cubic RhSbTe (space group #198) was studied in r2SCAN, where its molar heat capacity at constant volume at 50 K equals 21.0 J/(mol K), its molar heat capacity at constant volume at 100 K equals 49.8 J/(mol K), its molar heat capacity at constant volume at 200 K equals 66.9 J/(mol K), its molar heat capacity at constant volume at 298 K equals 71.1 J/(mol K), its molar heat capacity at constant volume at 600 K equals 73.8 J/(mol K) and its molar heat capacity at constant volume at 1000 K equals 74.4 J/(mol K).
Within r2SCAN, monoclinic CaIr2O9Sr3 (space group #14) is found to have a molar heat capacity at constant volume at 50 K of 60 J/(mol K), a molar heat capacity at constant volume at 100 K of 146 J/(mol K), a molar heat capacity at constant volume at 200 K of 252 J/(mol K), a molar heat capacity at constant volume at 298 K of 303 J/(mol K), a molar heat capacity at constant volume at 600 K of 352 J/(mol K) and a molar heat capacity at constant volume at 1000 K of 366 J/(mol K).
rhombohedral Br9Cs3Y2 (space group #167) was studied in r2SCAN+rVV10, where its molar heat capacity at constant volume at 50 K equals 217 J/(mol K), its molar heat capacity at constant volume at 100 K equals 294 J/(mol K), its molar heat capacity at constant volume at 200 K equals 332 J/(mol K), its molar heat capacity at constant volume at 298 K equals 342 J/(mol K), its molar heat capacity at constant volume at 600 K equals 347 J/(mol K) and its molar heat capacity at constant volume at 1000 K equals 349 J/(mol K).
Within r2SCAN, L10 FePd is found to have a molar heat capacity at constant volume at 50 K of 13.2 J/(mol K), a molar heat capacity at constant volume at 100 K of 32.0 J/(mol K), a molar heat capacity at constant volume at 200 K of 44.2 J/(mol K), a molar heat capacity at constant volume at 298 K of 47.2 J/(mol K), a molar heat capacity at constant volume at 600 K of 49.2 J/(mol K) and a molar heat capacity at constant volume at 1000 K of 49.6 J/(mol K).
Within r2SCAN, stibiocolumbite (NbO4Sb) is found to have a molar heat capacity at constant volume at 50 K of 20.4 J/(mol K), a molar heat capacity at constant volume at 100 K of 51.6 J/(mol K), a molar heat capacity at constant volume at 200 K of 94.2 J/(mol K), a molar heat capacity at constant volume at 298 K of 116.4 J/(mol K), a molar heat capacity at constant volume at 600 K of 139.2 J/(mol K) and a molar heat capacity at constant volume at 1000 K of 145.8 J/(mol K).
monoclinic Al2GeO6Sr (space group #15) was studied in r2SCAN, where its molar heat capacity at constant volume at 50 K equals 31 J/(mol K), its molar heat capacity at constant volume at 100 K equals 73 J/(mol K), its molar heat capacity at constant volume at 200 K equals 136 J/(mol K), its molar heat capacity at constant volume at 298 K equals 174 J/(mol K), its molar heat capacity at constant volume at 600 K equals 223 J/(mol K) and its molar heat capacity at constant volume at 1000 K equals 239 J/(mol K).
Within r2SCAN+rVV10, monoclinic BaF10Se2 (space group #15) is found to have a molar heat capacity at constant volume at 50 K of 72 J/(mol K), a molar heat capacity at constant volume at 100 K of 143 J/(mol K), a molar heat capacity at constant volume at 200 K of 231 J/(mol K), a molar heat capacity at constant volume at 298 K of 272 J/(mol K), a molar heat capacity at constant volume at 600 K of 309 J/(mol K) and a molar heat capacity at constant volume at 1000 K of 318 J/(mol K).
monoclinic AlIn2MnS6 (space group #15) was studied in r2SCAN, where its molar heat capacity at constant volume at 50 K equals 61 J/(mol K), its molar heat capacity at constant volume at 100 K equals 128 J/(mol K), its molar heat capacity at constant volume at 200 K equals 200 J/(mol K), its molar heat capacity at constant volume at 298 K equals 224 J/(mol K), its molar heat capacity at constant volume at 600 K equals 243 J/(mol K) and its molar heat capacity at constant volume at 1000 K equals 247 J/(mol K).
triclinic Ni7PdSi8 (space group #2) was studied in r2SCAN, where its molar heat capacity at constant volume at 50 K equals 46 J/(mol K), its molar heat capacity at constant volume at 100 K equals 163 J/(mol K), its molar heat capacity at constant volume at 200 K equals 301 J/(mol K), its molar heat capacity at constant volume at 298 K equals 349 J/(mol K), its molar heat capacity at constant volume at 600 K equals 386 J/(mol K) and its molar heat capacity at constant volume at 1000 K equals 394 J/(mol K).
khatyrkite (Al2Cu) was studied in r2SCAN, where its molar heat capacity at constant volume at 50 K equals 12.0 J/(mol K), its molar heat capacity at constant volume at 100 K equals 37.8 J/(mol K), its molar heat capacity at constant volume at 200 K equals 61.2 J/(mol K), its molar heat capacity at constant volume at 298 K equals 68.1 J/(mol K), its molar heat capacity at constant volume at 600 K equals 73.2 J/(mol K) and its molar heat capacity at constant volume at 1000 K equals 74.1 J/(mol K). As measured, it has a heat capacity of 73.56 J/(mol K) (290 to 373 K, mean over 17-100 C).
Within r2SCAN+rVV10, monoclinic Eu2I5K (space group #14) is found to have a molar heat capacity at constant volume at 50 K of 137.6 J/(mol K), a molar heat capacity at constant volume at 100 K of 180.0 J/(mol K), a molar heat capacity at constant volume at 200 K of 194.4 J/(mol K), a molar heat capacity at constant volume at 298 K of 196.8 J/(mol K), a molar heat capacity at constant volume at 600 K of 199.2 J/(mol K) and a molar heat capacity at constant volume at 1000 K of 199.2 J/(mol K).
tetragonal F13Sb4Tl (space group #82) was studied in r2SCAN, where its molar heat capacity at constant volume at 50 K equals 140 J/(mol K), its molar heat capacity at constant volume at 100 K equals 245 J/(mol K), its molar heat capacity at constant volume at 200 K equals 349 J/(mol K), its molar heat capacity at constant volume at 298 K equals 392 J/(mol K), its molar heat capacity at constant volume at 600 K equals 432 J/(mol K) and its molar heat capacity at constant volume at 1000 K equals 443 J/(mol K).
LiCl (space group P63mc) was studied in r2SCAN, where its molar heat capacity at constant volume at 50 K equals 11.6 J/(mol K), its molar heat capacity at constant volume at 100 K equals 24.0 J/(mol K), its molar heat capacity at constant volume at 200 K equals 38.6 J/(mol K), its molar heat capacity at constant volume at 298 K equals 44.0 J/(mol K), its molar heat capacity at constant volume at 600 K equals 48.4 J/(mol K) and its molar heat capacity at constant volume at 1000 K equals 49.4 J/(mol K). Measurements on LiCl (Fm-3m) find a heat capacity of 48.03 J/(mol K) (298.15 K).
YInTeSe (space group R3m) was studied in r2SCAN+rVV10, where its molar heat capacity at constant volume at 50 K equals 54.4 J/(mol K), its molar heat capacity at constant volume at 100 K equals 82.0 J/(mol K), its molar heat capacity at constant volume at 200 K equals 94.8 J/(mol K), its molar heat capacity at constant volume at 298 K equals 97.6 J/(mol K), its molar heat capacity at constant volume at 600 K equals 99.2 J/(mol K) and its molar heat capacity at constant volume at 1000 K equals 99.6 J/(mol K).
tetragonal Ir5Sn7 (space group #107) was studied in r2SCAN, where its molar heat capacity at constant volume at 50 K equals 118 J/(mol K), its molar heat capacity at constant volume at 100 K equals 222 J/(mol K), its molar heat capacity at constant volume at 200 K equals 276 J/(mol K), its molar heat capacity at constant volume at 298 K equals 288 J/(mol K), its molar heat capacity at constant volume at 600 K equals 296 J/(mol K) and its molar heat capacity at constant volume at 1000 K equals 299 J/(mol K).
Within r2SCAN, monoclinic P2S6Zn (space group #15) is found to have a molar heat capacity at constant volume at 50 K of 50.4 J/(mol K), a molar heat capacity at constant volume at 100 K of 103.5 J/(mol K), a molar heat capacity at constant volume at 200 K of 162.9 J/(mol K), a molar heat capacity at constant volume at 298 K of 189.9 J/(mol K), a molar heat capacity at constant volume at 600 K of 214.2 J/(mol K) and a molar heat capacity at constant volume at 1000 K of 220.5 J/(mol K).
Within r2SCAN, cubic B2N4Sr3 (space group #221) is found to have a molar heat capacity at constant volume at 50 K of 45.0 J/(mol K), a molar heat capacity at constant volume at 100 K of 97.2 J/(mol K), a molar heat capacity at constant volume at 200 K of 144.9 J/(mol K), a molar heat capacity at constant volume at 298 K of 167.4 J/(mol K), a molar heat capacity at constant volume at 600 K of 198.0 J/(mol K) and a molar heat capacity at constant volume at 1000 K of 212.4 J/(mol K).
tetragonal Al8Fe4Y (space group #139) was studied in r2SCAN, where its molar heat capacity at constant volume at 50 K equals 31 J/(mol K), its molar heat capacity at constant volume at 100 K equals 133 J/(mol K), its molar heat capacity at constant volume at 200 K equals 248 J/(mol K), its molar heat capacity at constant volume at 298 K equals 286 J/(mol K), its molar heat capacity at constant volume at 600 K equals 315 J/(mol K) and its molar heat capacity at constant volume at 1000 K equals 321 J/(mol K).
Within r2SCAN, orthorhombic N3VZn2 (space group #36) is found to have a molar heat capacity at constant volume at 50 K of 16.8 J/(mol K), a molar heat capacity at constant volume at 100 K of 46.2 J/(mol K), a molar heat capacity at constant volume at 200 K of 86.4 J/(mol K), a molar heat capacity at constant volume at 298 K of 109.8 J/(mol K), a molar heat capacity at constant volume at 600 K of 136.8 J/(mol K) and a molar heat capacity at constant volume at 1000 K of 144.6 J/(mol K).
PdAuF6 (space group P-1) was studied in r2SCAN+rVV10, where its molar heat capacity at constant volume at 50 K equals 41.6 J/(mol K), its molar heat capacity at constant volume at 100 K equals 87.2 J/(mol K), its molar heat capacity at constant volume at 200 K equals 141.6 J/(mol K), its molar heat capacity at constant volume at 298 K equals 167.2 J/(mol K), its molar heat capacity at constant volume at 600 K equals 189.6 J/(mol K) and its molar heat capacity at constant volume at 1000 K equals 196.0 J/(mol K).
Within r2SCAN, Y2ZnRhO6 (space group P21/c) is found to have a molar heat capacity at constant volume at 50 K of 28 J/(mol K), a molar heat capacity at constant volume at 100 K of 83 J/(mol K), a molar heat capacity at constant volume at 200 K of 160 J/(mol K), a molar heat capacity at constant volume at 298 K of 199 J/(mol K), a molar heat capacity at constant volume at 600 K of 235 J/(mol K) and a molar heat capacity at constant volume at 1000 K of 244 J/(mol K).
Within r2SCAN, monoclinic N2O3Zr3 (space group #8) is found to have a molar heat capacity at constant volume at 50 K of 17.6 J/(mol K), a molar heat capacity at constant volume at 100 K of 56.8 J/(mol K), a molar heat capacity at constant volume at 200 K of 117.6 J/(mol K), a molar heat capacity at constant volume at 298 K of 150.4 J/(mol K), a molar heat capacity at constant volume at 600 K of 184.0 J/(mol K) and a molar heat capacity at constant volume at 1000 K of 193.6 J/(mol K).
Within r2SCAN+rVV10, orthorhombic Ba2MnTe3 (space group #62) is found to have a molar heat capacity at constant volume at 50 K of 85.2 J/(mol K), a molar heat capacity at constant volume at 100 K of 125.4 J/(mol K), a molar heat capacity at constant volume at 200 K of 142.8 J/(mol K), a molar heat capacity at constant volume at 298 K of 146.4 J/(mol K), a molar heat capacity at constant volume at 600 K of 148.8 J/(mol K) and a molar heat capacity at constant volume at 1000 K of 149.4 J/(mol K).
orthorhombic AgF2 was studied in r2SCAN, where its molar heat capacity at constant volume at 50 K equals 19.5 J/(mol K), its molar heat capacity at constant volume at 100 K equals 39.6 J/(mol K), its molar heat capacity at constant volume at 200 K equals 59.4 J/(mol K), its molar heat capacity at constant volume at 298 K equals 66.9 J/(mol K), its molar heat capacity at constant volume at 600 K equals 72.6 J/(mol K) and its molar heat capacity at constant volume at 1000 K equals 74.1 J/(mol K).
Within r2SCAN, BaSiTeO6 (space group P312) is found to have a molar heat capacity at constant volume at 50 K of 26.1 J/(mol K), a molar heat capacity at constant volume at 100 K of 58.5 J/(mol K), a molar heat capacity at constant volume at 200 K of 116.1 J/(mol K), a molar heat capacity at constant volume at 298 K of 155.7 J/(mol K), a molar heat capacity at constant volume at 600 K of 201.6 J/(mol K) and a molar heat capacity at constant volume at 1000 K of 216.0 J/(mol K).
Within r2SCAN, monoclinic C3Mo2Ta2 (space group #12) is found to have a molar heat capacity at constant volume at 50 K of 25.2 J/(mol K), a molar heat capacity at constant volume at 100 K of 65.1 J/(mol K), a molar heat capacity at constant volume at 200 K of 105.0 J/(mol K), a molar heat capacity at constant volume at 298 K of 130.2 J/(mol K), a molar heat capacity at constant volume at 600 K of 160.3 J/(mol K) and a molar heat capacity at constant volume at 1000 K of 169.4 J/(mol K).
orthorhombic AgTeTl (space group #62) was studied in r2SCAN+rVV10, where its molar heat capacity at constant volume at 50 K equals 54.6 J/(mol K), its molar heat capacity at constant volume at 100 K equals 68.1 J/(mol K), its molar heat capacity at constant volume at 200 K equals 72.9 J/(mol K), its molar heat capacity at constant volume at 298 K equals 74.1 J/(mol K), its molar heat capacity at constant volume at 600 K equals 74.7 J/(mol K) and its molar heat capacity at constant volume at 1000 K equals 74.7 J/(mol K).
layered perovskite BaIn2La2O7 was studied in r2SCAN, where its molar heat capacity at constant volume at 50 K equals 59 J/(mol K), its molar heat capacity at constant volume at 100 K equals 137 J/(mol K), its molar heat capacity at constant volume at 200 K equals 220 J/(mol K), its molar heat capacity at constant volume at 298 K equals 254 J/(mol K), its molar heat capacity at constant volume at 600 K equals 287 J/(mol K) and its molar heat capacity at constant volume at 1000 K equals 294 J/(mol K).
Within r2SCAN+rVV10, orthorhombic Cl5K2Pr (space group #62) is found to have a molar heat capacity at constant volume at 50 K of 74.4 J/(mol K), a molar heat capacity at constant volume at 100 K of 142.4 J/(mol K), a molar heat capacity at constant volume at 200 K of 181.6 J/(mol K), a molar heat capacity at constant volume at 298 K of 191.2 J/(mol K), a molar heat capacity at constant volume at 600 K of 197.6 J/(mol K) and a molar heat capacity at constant volume at 1000 K of 198.4 J/(mol K).
Within r2SCAN+rVV10, tetragonal BaS2Sr (space group #129) is found to have a molar heat capacity at constant volume at 50 K of 34.8 J/(mol K), a molar heat capacity at constant volume at 100 K of 69.6 J/(mol K), a molar heat capacity at constant volume at 200 K of 90.0 J/(mol K), a molar heat capacity at constant volume at 298 K of 95.2 J/(mol K), a molar heat capacity at constant volume at 600 K of 98.8 J/(mol K) and a molar heat capacity at constant volume at 1000 K of 99.2 J/(mol K).
tetragonal CuGaSe4Si (space group #82) was studied in r2SCAN, where its molar heat capacity at constant volume at 50 K equals 56.0 J/(mol K), its molar heat capacity at constant volume at 100 K equals 107.1 J/(mol K), its molar heat capacity at constant volume at 200 K equals 147.7 J/(mol K), its molar heat capacity at constant volume at 298 K equals 161.0 J/(mol K), its molar heat capacity at constant volume at 600 K equals 170.8 J/(mol K) and its molar heat capacity at constant volume at 1000 K equals 172.9 J/(mol K).
Within r2SCAN+rVV10, Zr3TiS8 (space group R-3m) is found to have a molar heat capacity at constant volume at 50 K of 59 J/(mol K), a molar heat capacity at constant volume at 100 K of 145 J/(mol K), a molar heat capacity at constant volume at 200 K of 239 J/(mol K), a molar heat capacity at constant volume at 298 K of 269 J/(mol K), a molar heat capacity at constant volume at 600 K of 292 J/(mol K) and a molar heat capacity at constant volume at 1000 K of 296 J/(mol K).